Calculated properties

TiTaNbRu3 in #99 by r2SCAN → volume of the unit cell 92.12 Å³, number of atoms in the cell 6
Y2ScAlO6 in R-3 by MACE-MPA-0 (machine-learned potential) → conventional cell volume (hexagonal axes) 350.7 Å³, number of atoms in the cell 30, volume per atom 11.69 Å³
In2Ga3As3Sb2 in #160 by optPBE-vdW → unit-cell volume (hexagonal axes) 871.3 Å³, number of atoms in the cell 30
gallium(II) sulfide in #225 by LDA → volume of the unit cell (8 atoms) 135.6 Å³, volume per atom 16.94 Å³
ZrSnTaSe4Te2 in Cm by HSE06 → unit cell volume 541.9 Å³, number of formula units Z 2
MgHgZn4Te6 in #156 by r2SCAN → cell volume V (Z = 1) 366.2 Å³
SrRu2Ga3 in #191 by LDA → cell volume V (Z = 1) 105.0 Å³
MgBe2S3 in Cc by r2SCAN → unit cell volume 404.9 Å³, number of atoms in the cell 24
Be2Si2P3Sb in #5 by PET-OMAD-S (machine-learned potential) → cell volume 289.4 Å³, number of atoms in the cell 16
AgScSnS3 in #62 by r2SCAN → unit cell volume 536.2 Å³, number of atoms in the cell 24, volume per atom 22.34 Å³
rock-salt titanium nitride in #225 by PBE → conventional cell volume (8 atoms) 76.62 Å³, volume per atom 9.577 Å³
RbScF4 in #63 by r2SCAN → unit cell volume 425.0 Å³, number of formula units Z 4, volume per atom 17.71 Å³
Lu3BiO3 in #12 by r2SCAN+D3(BJ)-ATM → unit cell volume 489.6 Å³, number of atoms in the cell 28
Ba2HoSbO6 in Fm-3m by r2SCAN → unit cell volume 595.2 Å³, number of atoms in the cell 40, volume per atom 14.88 Å³
Sr3LaAs2Te in C2 by r2SCAN → unit-cell volume (Z = 4) 884.8 Å³
Ir3Pt7Ge2 in #156 by r2SCAN+rVV10 → unit-cell volume 177.8 Å³, number of atoms in the cell 12